Calculated properties

[SG4] BaMg2Cu2 [I4/mmm], -0.75% uniaxial strain along [001]: lowest q = 0 optical phonon frequency ν_opt (minus sign if imaginary) = 96.35 1/cm